Calculated properties

Task: estimate the MACE-MPA-0 (machine-learned potential) result for Ba2Ca4TiO8 (space group I4/mmm).
Answer: G_H 43.49 GPa, Young's modulus E in the Hill approximation 112.0 GPa, elastic stiffness constant C11 185.2 GPa, elastic stiffness constant C12 45.00 GPa, elastic stiffness constant C13 47.42 GPa and elastic stiffness constant C33 145.9 GPa

Q: What does r2SCAN give for NpO2 (space group Fm-3m) (remark: doubtful)?
A: The G_H is 69.14 GPa, the Young's modulus E in the Hill approximation is 187.1 GPa, the elastic stiffness constant C11 is 395.4 GPa, the elastic stiffness constant C12 is 121.2 GPa, the elastic stiffness constant C44 is 42.07 GPa and the isotropic Poisson ratio (VRH) is 0.353.